Calculated properties

LDA predicts that HgI4Zn in P-4m2 has a unit cell volume of 200.2 Å³, a number of formula units Z of 1 and a volume per atom of 33.36 Å³.
PBEsol predicts that O3W in P-421m has a unit cell volume of 223.3 Å³, a number of formula units Z of 4 and a volume per atom of 13.95 Å³.
r2SCAN predicts that Ca10Ti9H4O26 in Pm has a unit cell volume of 562.5 Å³ and a number of atoms in the cell of 49.
PBEsol predicts that Co3Au3Sn2 in Pm has a unit cell volume of 124.5 Å³ and a number of atoms in the cell of 8.
PET-OMAD-S (machine-learned potential) gives pyrite-type PtSb2 in Pa-3 a unit cell volume (12 atoms) of 269.8 Å³.
PBE predicts that anatase TiO2 in I41/amd has a unit cell volume of 140.6 Å³ and a number of formula units Z of 4.
r2SCAN+rVV10 predicts that H2I3Pu in P-1 has a unit cell volume of 419.9 Å³ and a number of atoms in the cell of 12.
r2SCAN predicts that O6PdRuTi in Cmmm has a unit cell volume (36 atoms) of 381.2 Å³ and a volume per atom of 10.59 Å³.